Simulation summary

## rhombohedral Br₄CdHg (space group R3̄m, no. 166)
r²SCAN+rVV10 results
computed bandgap energy: 2.40 eV

## monoclinic guanidinium tribromocadmate (CdCN₃H₆Br₃) (space group C2/c, no. 15)
r²SCAN+rVV10 shifted to the HSE06 gap results
long-wavelength refractive index: 1.79
ε_inf: 3.19
refractive index at 589 nm: 1.82
optical birefringence (λ → ∞): 0.107
birefringence at 589 nm: 0.113
Abbe coefficient: 30

## Gd3Co2Ge4 (space group C2/m), (100) surface, ending in half a plane of Gd over Ge
DFT (r2SCAN) results
WF: 2.85 eV

## (001) tetragonal CaIr₂Si₂ surface (space group I4/mmm, no. 139), Si termination above 2 Ir
DFT (r2SCAN) results
WF: 4.84 eV

## Co3Pd5 (space group P4/nmm)
PBEsol+DMFT at 600 K with a fixed double counting results
proportion of states on the magnetic ions at the poorer edge of the DMFT band gap, defined as 0 if the gap is absent or set by a broad band: 0.00 %
average long-lived magnetic moment of the Co atoms from DMFT: 1.70 Bohr magnetons

## BeHgZnS3 (space group Imm2), +1.5% biaxial strain in the (100) plane
ωB97X results
computed bandgap energy: 7.00 eV

## monoclinic RuSnTe (space group P2₁/c, no. 14)
DFT (r2SCAN) results
ΔE_hull: 21 meV/atom
cohesive energy E_c: 4.20 eV/atom
volumetric mass density: 8.78 g/cm³
formation energy with SOC: -0.251 eV/atom

## MgCdS2 (space group I-42d)
DFT (r2SCAN) results
most intense Raman peak: 99 cm⁻¹
integrated intensity of the strongest Raman line as a percentage of the total: 42
Raman scattering efficiency S of the strongest mode: 91 ×10⁻⁹ per cm per sr
total Raman scattering efficiency: 220 ×10⁻⁹ per cm per sr
mean ε_∞: 4.50